Computed values

Q: What does r²SCAN give for Sc$_{8}$CuTe$_{3}$ (scandium copper telluride) (#6)?
A: The Sc 3d partial density of states at the Fermi level per eV per Sc atom is 1.07, the Cu 3d partial density of states at the Fermi level per eV per Cu atom is 0.14, the Te 5s partial density of states at the Fermi level per eV per Te atom is 0.007 and the Te 5p partial density of states at the Fermi level per eV per Te atom is 0.047.

Task: estimate the MS2 result for Rb2LiGaF6 (Fm-3m).
Answer: calculated electronic band gap 6.89 eV

Task: estimate the r²SCAN result for Ga$_{6}$Al$_{2}$P$_{4}$SbAs$_{3}$ (#8).
Answer: calculated electronic band gap 0.88 eV

Task: estimate the HSE06+D3(BJ) result for Nb$_{2}$TiSnS$_{8}$ (niobium titanium tin sulfide) (#2).
Answer: density of states within about 0.4 eV of the Fermi energy 0.342 states/eV per atom

Q: What does r2SCAN+rVV10 give for a-Ga–Ge–Te–Se (20 at.% Ga, 34 at.% Ge, 30 at.% Te and 16 at.% Se) (remark: a learned potential made the glass; its conductivities tend to be high)?
A: The Cahill minimum lattice thermal conductivity at 300 K is 0.37 W/(m·K), the high-temperature k$_{min}$ from the Cahill model is 0.38 W/(m·K), the longitudinal speed of sound is 2.95 km s⁻¹ and the transverse sound velocity is 1.68 km s⁻¹.

Q: What does r2SCAN+U+rVV10 give for CaCoCl$_{4}$ (calcium cobalt chloride) (#63)?
A: The net magnetic moment μ is 0.00 Bohr magnetons per atom.

Task: estimate the r2SCAN with HSE06 band edges result for Ho on Y's site in cubic Y2O3 (Ia-3) (site 24d at 0.28 0 0.25, in the growth that favours it most) (remark: further charges may be stable).
Answer: formation energy at the VBM for charge state 0 0.10 eV

Q: What does r2SCAN with spin–orbit coupling give for valence-band holes in Cs$_{2}$KRh(CN)$_{6}$ (#14) (remark: The holes are so heavy that they may hop rather than move in bands, which the calculation assumes)?
A: The thermopower S with 1e+18 carriers/cm³ at 600 K is 794 μV K⁻¹, the thermopower S with 1e+19 carriers/cm³ at 600 K is 596 μV K⁻¹, the thermopower S with 1e+20 carriers/cm³ at 600 K is 397 μV K⁻¹ and the thermopower S with 1e+21 carriers/cm³ at 600 K is 196 μV K⁻¹.

Q: What does r²SCAN give for A15 Ti3Ir (Pm-3n) (+1.2% biaxial strain in the (001) plane)?
A: The calculated electronic band gap is 0.00 eV.
As measured, unstrained Ti3Ir (A15, Pm-3n) has a band gap of 0 eV (a metal, no gap).

Q: What does r2SCAN with HSE06 band edges give for Tm on Na's site in NaLi3SiO4 (I41/a) (remark: further charges may be stable)?
A: The FWHM at 300 K of the luminescence from hole capture by a centre of charge +1 is 0.74 eV.

Task: estimate the BEEF-vdW result for Ca$_{4}$Cu$_{3}$AuGa$_{2}$ intermetallic (#8) ((001)-plane biaxial strain: -1%).
Answer: mean atomic volume 22.0 A^3/atom

Q: What does HSE give for the (10$\bar{1}$) facet of BaCa(CO$_{3}$)$_{2}$ (barium calcium carbonate) (#11) (top layer O, then BaCO, from the bulk band edges)?
A: The E$_{vac}$ − E$_{CBM}$ is -0.02 eV.

Q: What does r²SCAN give for Ba$_{2}$Cd(BO$_{3}$)$_{2}$ (#12)?
A: The √⟨u_a²⟩ of Ba at 298 K is 0.078 Å, the square root of the b-axis mean-square displacement of Ba at 298 K is 0.085 Å, the root mean square atomic displacement (Ba, ∥ c, 298 K) is 0.103 Å, the √⟨u_a²⟩ of Cd at 298 K is 0.091 Å, the square root of the b-axis mean-square displacement of Cd at 298 K is 0.079 Å and the root mean square atomic displacement (Cd, ∥ c, 298 K) is 0.086 Å.

Task: estimate the r2SCAN+rVV10 result for Pb$_{2}$Bi$_{2}$Te$_{2}$Se$_{3}$ (#164).
Answer: mean atomic volume 31.2 A^3/atom

Task: estimate the r²SCAN result for Ba$_{2}$O(OH)$_{2}$ (#166).
Answer: mean atomic volume 16.9 A^3/atom

Task: estimate the GGA-PBEsol result for the (11-22) surface of Mo2SiAs (P-6m2).
Answer: electron work function 4.42 eV

Task: estimate the r2SCAN+rVV10 result for Ba$_{4}$P$_{2}$S (#227).
Answer: bulk elastic modulus 30 GPa

Task: estimate the r2SCAN+rVV10 result for RuBi$_{4}$I$_{2}$ (ruthenium bismuth iodide) (#87).
Answer: modulus of elasticity in shear 8.7 GPa, elastic modulus (E) 22.5 GPa, Poisson coefficient 0.30, mass density 8.25 g/cm³, bulk modulus (K) 17.4 GPa and A^U 7.3

Task: estimate the DD-RSH-CAM result for Br vacancy in C12H18Br4 (Cc) (site 4a at 0.36 0.02 0.31).
Answer: trap level E$_{t}$ − E$_{v}$ (+1/0) 1.85 eV, donor ionization energy (+1/0) 5.39 eV, acceptor ionization energy (0/-1) 3.49 eV and trap depth E$_{c}$ − E$_{t}$ (0/-1) 3.74 eV

Q: What does HSE06 with spin–orbit coupling give for electrons in HfB2O5 (P21/c)?
A: The thermopower S with 1e+18 carriers/cm³ at 600 K is -709 μV K⁻¹, the thermopower S with 1e+19 carriers/cm³ at 600 K is -511 μV K⁻¹, the thermopower S with 1e+20 carriers/cm³ at 600 K is -316 μV K⁻¹ and the thermopower S with 1e+21 carriers/cm³ at 600 K is -143 μV K⁻¹.

Task: estimate the r2SCAN with HSE06 band edges result for a substitutional neodymium impurity at the strontium site in Sr$_{3}$B$_{2}$S$_{6}$ (#15) (Wyckoff position 8f (0.16, 0.49, 0.59), at the chemical potential limit most favorable to the defect) (remark: further charges may be stable).
Answer: formation energy with the Fermi level at midgap 0.53 eV

Q: What does r²SCAN give for the (113) surface of V3O (P42/mnm)?
A: The electron work function is 4.10 eV.

Q: What does r²SCAN give for AlBN2 (Pna21)?
A: The net magnetic moment μ is 0.00 Bohr magnetons per atom.

Task: estimate the r²SCAN result for Ca$_{2}$Au$_{4}$ZnGe$_{3}$ (calcium gold zinc germanide) (#115).
Answer: unscreened plasma energy of the conduction electrons 5.23 eV, lowest bare plasma energy over all polarisations 5.03 eV, lowest plasmon energy 12.79 eV, −ε$_{1}$/ε$_{2}$ at 633 nm 0.17, α$_{s}$ (opaque sample) 37 % and fraction of daylight transmitted by a 10-nm-thick film 31 %